Compound  Symmetry  System  Functional  Remark  Result
Ba2ZnSn  Imm2  -  r²SCAN  doubtful  density of states within about 0.2 eV of the Fermi level 0.725 states/eV per atom
ordered In0.8Al0.2As0.2Sb0.8  R3m  -  rMS-RPBEl  -  density of states within about 0.2 eV of the Fermi level 0.035 states/eV per atom
RuN2  Pnnm  at 9 GPa  HSE06  -  density of states within about 0.2 eV of the Fermi level 0.223 states/eV per atom
AuCu2In  I-4m2  -  r²SCAN  -  density of states within about 0.2 eV of the Fermi level 0.297 states/eV per atom; mean Fermi velocity 10.76 10⁵ m/s; Drude plasma energy (mean over directions) 8.189 eV; Drude plasma energy (in the basal plane) 8.279 eV; Drude plasma energy (along c) 8.007 eV; resistivity times mean free path, ρλ (mean over directions) 8.841 10⁻¹⁶ Ω m²
Pd3SeS5  P3m1  -  PBEsol  doubtful  density of states within about 0.2 eV of the Fermi level 0.376 states/eV per atom
K2TiFCl4  P4/mmm  -  LDA  -  density of states within about 0.2 eV of the Fermi level 0.615 states/eV per atom; spin polarisation near the Fermi level 99.99 %; largest spin moment on one atom 0.665 μB
BaAu3Si  R3m  (11-20) surface, 16.9 Å film  PBEsol  doubtful: the cells may differ in a second way, such as a distortion that only some of them made, so their differences needn't come from the stated change  density of states within about 0.2 eV of the Fermi level 0.377 states/eV per atom
Hf6SnBi2  P-62m  -  HISS  -  density of states within about 0.2 eV of the Fermi level 0.271 states/eV per atom
TiTaCr4  F-43m  +2% biaxial strain in the (110) plane, other dimensions held  HSE06  -  density of states within about 0.2 eV of the Fermi level 0.409 states/eV per atom; energy relative to the unstrained cell 17.71 meV/atom; mean in-plane stress, positive in tension 10.26 GPa
WAl5  R32  +2.4% uniaxial strain along [1-100]  OFR2  -  density of states within about 0.2 eV of the Fermi level 0.257 states/eV per atom; energy relative to the unstrained cell 4.744 meV/atom; uniaxial stress, positive in tension 4.241 GPa
Au3Al2  R-3m  (0001) surface, 10.3 Å film  r²SCAN  -  density of states within about 0.2 eV of the Fermi level 0.273 states/eV per atom
KRh2P2  I4/mmm  -  rVV10  -  density of states within about 0.2 eV of the Fermi level 0.345 states/eV per atom